According to DFT (r2SCAN), B1 magnesium sulfide has a volume of the conventional unit cell (Z = 4) of 140.0 Å³.